Task: estimate the r2SCAN meta-GGA result for Ti3CuO (space group Cmcm).
Answer: temperature coefficient of resistivity at 300 K 0.37 % per K, electrical resistivity at 77 K 13 micro-ohm cm, 8 nm wire resistivity at 300 K along the best of three axes 53 micro-ohm cm, current-weighted carrier mean free path ℓ (300 K) 2.0 nm, transport relaxation time τtr (Drude model, 300 K) 6.7 fs and Wiedemann–Franz estimate of κe at T = 300 K 8.3 W/m-K

Task: estimate the r2SCAN meta-GGA result for tetragonal In₂LaPd₄ (space group I4/mmm).
Answer: temperature coefficient of resistivity at 300 K 0.34 % per K, electrical resistivity at 77 K 3.2 micro-ohm cm, 8 nm wire resistivity at 300 K along the best of three axes 26 micro-ohm cm, current-weighted carrier mean free path ℓ (300 K) 9.1 nm, transport relaxation time τtr (Drude model, 300 K) 11 fs and Wiedemann–Franz estimate of κe at T = 300 K 47 W/m-K

Q: What does r2SCAN meta-GGA give for tetragonal AuSb₂Sm (space group P4/nmm)?
A: The temperature coefficient of resistivity at 300 K is 0.35 % per K, the electrical resistivity at 77 K is 5.6 micro-ohm cm, the 8 nm wire resistivity at 300 K along the best of three axes is 44 micro-ohm cm, the current-weighted carrier mean free path ℓ (300 K) is 7.6 nm, the transport relaxation time τtr (Drude model, 300 K) is 7.3 fs and the Wiedemann–Franz estimate of κe at T = 300 K is 26 W/m-K.

Task: estimate the r2SCAN meta-GGA result for hexagonal S₃Sc₄Se (space group P6₃/mmc).
Answer: temperature coefficient of resistivity at 300 K 0.37 % per K, electrical resistivity at 77 K 7.5 micro-ohm cm, 8 nm wire resistivity at 300 K along the best of three axes 63 micro-ohm cm, current-weighted carrier mean free path ℓ (300 K) 4.4 nm, transport relaxation time τtr (Drude model, 300 K) 10 fs and Wiedemann–Franz estimate of κe at T = 300 K 13 W/m-K

Task: estimate the PBEsol + spin-orbit coupling result for hexagonal AuBa₄RhZn₂ (space group P-6m2).
Answer: temperature coefficient of resistivity at 300 K 0.34 % per K, electrical resistivity at 77 K 17 micro-ohm cm, 8 nm wire resistivity at 300 K along the best of three axes 120 micro-ohm cm, current-weighted carrier mean free path ℓ (300 K) 8.5 nm, transport relaxation time τtr (Drude model, 300 K) 20 fs and Wiedemann–Franz estimate of κe at T = 300 K 9.3 W/m-K